Simulation summary

Crystal & Space group & Functional & Result \\
\hline
Mg$_{2}$MnNi$_{3}$ & P6$_{3}$/mmc & DFT (r2SCAN) & quadrupole coupling size (Mn) 44.9 MHz; highest NQR line (Mn) 13.5 MHz; field gradient Vzz (Ni) -2.88 ×10²¹ V/m²; field gradient's asymmetry (Ni) 0.20; quadrupole coupling size (Ni) 11.3 MHz; highest NQR line (Ni) 5.67 MHz \\
MnPdAu$_{2}$ & P4/mmm & DFT (r2SCAN) & quadrupole coupling size (Pd) 55.8 MHz; highest NQR line (Pd) 16.7 MHz \\